Calculated properties

1. ZnCd3S4 in Cm, monoclinic: PBE+D3(BJ) unit cell volume 381.4 Å³, number of atoms in the cell 16
2. NaBC in P63/mmc, hexagonal: LDA unit cell volume (Z = 2) 54.43 Å³, volume per atom 9.072 Å³
3. ZrAsTe in Immm, orthorhombic: r2SCAN unit cell volume 289.7 Å³, number of atoms in the cell 12
4. NaPdGa8 in C2/m, monoclinic: PBEsol (remark: doubtful) unit cell volume 381.3 Å³, number of atoms in the cell 20
5. TaW4Ru in P-3m1, trigonal: HSE06 unit cell volume (Z = 1) 94.42 Å³
6. Fe4ZnAl in Cmcm, orthorhombic: r2SCAN unit cell volume 295.9 Å³, number of atoms in the cell 24
7. V6WGe in Pm-3: HSE06 unit cell volume 108.2 Å³, number of atoms in the cell 8
8. GaAl3BP5 in R3m, rhombohedral: SevenNet-l3i5 (machine-learned potential) unit cell volume (hexagonal axes, 30 atoms) 567.6 Å³
9. Er3OS2F3 in Cc, monoclinic: r2SCAN unit cell volume (36 atoms) 538.6 Å³
10. SrCdO2 in R-3m, rhombohedral: r2SCANh unit cell volume (hexagonal axes, 12 atoms) 239.8 Å³
11. MgSb2F8 in C2/m: r2SCAN+rVV10 unit cell volume 319.4 Å³, number of formula units Z 2, volume per atom 14.52 Å³
12. Nb4Ni in Fmmm, orthorhombic: PBEsol unit cell volume 320.1 Å³, number of atoms in the cell 20
13. Ga2AlB2P5 in Cm: LDA unit cell volume 320.8 Å³, number of formula units Z 2
14. α-PbO2 in Pbcn: BLYP+D3(BJ) (remark: doubtful: it relaxed to a cell whose proportions differ from the given one's by over 8%) unit cell volume 169.7 Å³, number of atoms in the cell 12
15. Ti3SnO8 in Immm, orthorhombic: HSE06 unit cell volume (Z = 2) 257.8 Å³
16. IrNi3Cu4 in Cmm2, orthorhombic: HSE06 (remark: doubtful) unit cell volume 195.3 Å³, number of atoms in the cell 16